Simulation summary

| Compound | Symmetry | System | Theory | Remark | Result |
|---|---|---|---|---|---|
| L21 MnCo2Si | - | - | PBEsol+DMFT | - | maximum long-time d-shell magnetic moment in the paramagnetic phase 3.275 μB; largest instantaneous d-electron local moment 3.479 μB |
| La3MnAlS7 | P6_3, No. 173 | - | PBEsol+DMFT | not the ground state | maximum long-time d-shell magnetic moment in the paramagnetic phase 4.699 μB; largest instantaneous d-electron local moment 4.731 μB |
| SrMnGe | P4/nmm, No. 129 | +2% uniaxial strain along [001] | PBEsol+DMFT | - | maximum long-time d-shell magnetic moment in the paramagnetic phase 2.570 μB; largest instantaneous d-electron local moment 3.007 μB |
| Li2ScRhO4 | P2/m, No. 10 | - | PBEsol+DMFT | - | maximum long-time d-shell magnetic moment in the paramagnetic phase 0.020 μB; largest instantaneous d-electron local moment 1.053 μB |
| Hf2CrZn | P4/mmm, No. 123 | - | PBEsol+DMFT | - | maximum long-time d-shell magnetic moment in the paramagnetic phase 0.650 μB; largest instantaneous d-electron local moment 2.015 μB; QP mass enhancement 1.336 |
| RhPt6Au | P4/mmm, No. 123 | Hg substitutional on Au (Hg_Au), 1 in 4 | PBEsol+DMFT | - | maximum long-time d-shell magnetic moment in the paramagnetic phase 0.433 μB; largest instantaneous d-electron local moment 1.324 μB |
| B20 PtAl | - | Cr substitutional on Al (Cr_Al), 1 in 16 | PBEsol+DMFT | - | maximum long-time d-shell magnetic moment in the paramagnetic phase 3.737 μB; largest instantaneous d-electron local moment 3.925 μB |
| AgCo2GaF8 | Cmmm, No. 65 | Pb substitutional on Ag (Pb_Ag), 1 in 4 | PBEsol+DMFT | not the ground state | maximum long-time d-shell magnetic moment in the paramagnetic phase 2.960 μB; largest instantaneous d-electron local moment 2.968 μB |
| BaVS3 | Pm-3m | - | PBEsol+DMFT | - | maximum long-time d-shell magnetic moment in the paramagnetic phase 0.559 μB; largest instantaneous d-electron local moment 1.864 μB; QP mass enhancement 1.503 |
| Ru3CuCo3 | R3m, No. 160 | - | PBEsol+DMFT | - | maximum long-time d-shell magnetic moment in the paramagnetic phase 0.640 μB; largest instantaneous d-electron local moment 1.625 μB; QP mass enhancement 1.662 |
| RhGeO4 | Cmmm, No. 65 | - | PBEsol+DMFT | - | maximum long-time d-shell magnetic moment in the paramagnetic phase 0.427 μB; largest instantaneous d-electron local moment 1.358 μB; QP mass enhancement 1.617 |
| Fe4CoSn4 | I4/m, No. 87 | - | PBEsol+DMFT | - | maximum long-time d-shell magnetic moment in the paramagnetic phase 1.611 μB; largest instantaneous d-electron local moment 2.247 μB; QP mass enhancement 3.288 |
| ZrNb2Al | P4/mmm, No. 123 | - | PBEsol+DMFT | - | maximum long-time d-shell magnetic moment in the paramagnetic phase 0.143 μB; largest instantaneous d-electron local moment 1.769 μB; QP mass enhancement 1.094 |
| TlInCuCl2Br2 | Cmmm | - | PBEsol+DMFT | - | maximum long-time d-shell magnetic moment in the paramagnetic phase 0.004 μB; largest instantaneous d-electron local moment 0.161 μB; QP mass enhancement 1.000 |
| AgNi4Sn | F-43m, No. 216 | - | PBEsol+DMFT | - | maximum long-time d-shell magnetic moment in the paramagnetic phase 0.171 μB; largest instantaneous d-electron local moment 0.999 μB; QP mass enhancement 1.757 |
| VSTe | R-3m, No. 166 | - | PBEsol+DMFT | - | maximum long-time d-shell magnetic moment in the paramagnetic phase 0.887 μB; largest instantaneous d-electron local moment 2.036 μB; QP mass enhancement 1.887 |
| W4VN5 | P-6m2 | - | PBEsol+DMFT | - | maximum long-time d-shell magnetic moment in the paramagnetic phase 0.105 μB; largest instantaneous d-electron local moment 1.718 μB; QP mass enhancement 1.063 |
| TiFe2Co2Au | Imm2 | -1% biaxial strain in the (001) plane | PBEsol+DMFT | - | maximum long-time d-shell magnetic moment in the paramagnetic phase 1.779 μB; largest instantaneous d-electron local moment 2.333 μB |
| Hf3VN4 | P-6m2 | on the lattice of Hf3NbN4 | PBEsol+DMFT | - | maximum long-time d-shell magnetic moment in the paramagnetic phase 0.814 μB; largest instantaneous d-electron local moment 1.888 μB; QP mass enhancement 1.520 |
| MoRh6Sn | P4/mmm | -2% biaxial strain in the (001) plane | PBEsol+DMFT | - | maximum long-time d-shell magnetic moment in the paramagnetic phase 0.077 μB; largest instantaneous d-electron local moment 1.772 μB; QP mass enhancement 1.150 |
| Fe2GaSi | P4/mmm, No. 123 | neutral N interstitial defect (N_i), 32-atom cell | PBEsol+DMFT | - | maximum long-time d-shell magnetic moment in the paramagnetic phase 0.237 μB; largest instantaneous d-electron local moment 1.679 μB |
| Zr2MoAu | P4/mmm, No. 123 | - | PBEsol+DMFT | - | maximum long-time d-shell magnetic moment in the paramagnetic phase 0.086 μB; largest instantaneous d-electron local moment 1.702 μB; QP mass enhancement 1.036 |
| Ba3SrFe2Se9 | P3m1, No. 156 | at 6 GPa | PBEsol+DMFT | not the ground state | maximum long-time d-shell magnetic moment in the paramagnetic phase 2.179 μB; largest instantaneous d-electron local moment 2.493 μB |
| Fe3GaGe2 | P6/mmm, No. 191 | - | PBEsol+DMFT | - | maximum long-time d-shell magnetic moment in the paramagnetic phase 1.131 μB; largest instantaneous d-electron local moment 1.972 μB; QP mass enhancement 2.849 |
| SrCaNi8Sn4 | I422, No. 97 | - | PBEsol+DMFT | - | maximum long-time d-shell magnetic moment in the paramagnetic phase 0.081 μB; largest instantaneous d-electron local moment 0.957 μB; QP mass enhancement 1.356 |
| InRuO3 | Pnma, No. 62 | on the lattice of YRuO3 | PBEsol+DMFT | - | maximum long-time d-shell magnetic moment in the paramagnetic phase 0.849 μB; largest instantaneous d-electron local moment 1.397 μB; QP mass enhancement 3.277 |
| CoGeSTe | Cm | on the lattice of SnGeSTe | PBEsol+DMFT | - | maximum long-time d-shell magnetic moment in the paramagnetic phase 1.545 μB; largest instantaneous d-electron local moment 1.804 μB |
| Nb2Co4Al3 | P-3m1 | - | PBEsol+DMFT | - | maximum long-time d-shell magnetic moment in the paramagnetic phase 0.589 μB; largest instantaneous d-electron local moment 1.720 μB; QP mass enhancement 1.784 |
| Mo3VTe8 | P-6m2 | - | PBEsol+DMFT | - | maximum long-time d-shell magnetic moment in the paramagnetic phase 0.758 μB; largest instantaneous d-electron local moment 2.003 μB |
| Pd2Ni | C2/m, No. 12 | - | PBEsol+DMFT | - | maximum long-time d-shell magnetic moment in the paramagnetic phase 0.677 μB; largest instantaneous d-electron local moment 1.063 μB |
| Zr4MnPdP2 | Pm | - | PBEsol+DMFT | - | maximum long-time d-shell magnetic moment in the paramagnetic phase 1.934 μB; largest instantaneous d-electron local moment 2.673 μB; QP mass enhancement 2.263 |
| TaNb2Mo3 | P2/m, No. 10 | -1.5% biaxial strain in the (001) plane | PBEsol+DMFT | - | maximum long-time d-shell magnetic moment in the paramagnetic phase 0.057 μB; largest instantaneous d-electron local moment 1.760 μB; QP mass enhancement 1.077 |